Computed values

Q: What does r2SCAN+D3 give for Si-I?
A: The longitudinal sound velocity is 9.01 km/s, the transverse sound velocity is 5.43 km/s and the Debye temp. is 657 K.
In experiments on Si (Fd-3m), the longitudinal speed of sound is 8.97 km/s, the transverse speed of sound is 5420 m/s, or 5.42 km/s (average value) and the Debye temperature is 645 K (single crystal, 280 K).

Task: estimate the revTPSS result for TmNi2B2C in I4/mmm.
Answer: longitudinal sound velocity 6.07 km/s, transverse sound velocity 3.08 km/s and Debye temp. 464 K
Measurements on TmNi2B2C (phase not stated) find a Debye temperature of 320 K (1.5 to 400 K, calorimetric, specific heat).

Task: estimate the r2SCAN+rVV10 result for amorphous SiO2–B2O3 (91.3 mol% SiO2, 8.7 mol% B2O3) (remark: a learned potential made the glass).
Answer: longitudinal sound velocity 5.43 km/s and transverse sound velocity 3.27 km/s

Q: What does optB88-vdW give for A15 Nb3Sn in Pm-3n?
A: The longitudinal sound velocity is 4.81 km/s, the transverse sound velocity is 1.78 km/s and the Debye temp. is 225 K.
In the lab, Nb3Sn (Pm-3n) shows a Debye temperature of 234 K (A15).

Q: What does r2SCAN+rVV10 give for amorphous 71B2O3·20BaO·9Al2O3 (remark: a learned potential made the glass)?
A: The longitudinal sound velocity is 4.21 km/s and the transverse sound velocity is 2.37 km/s.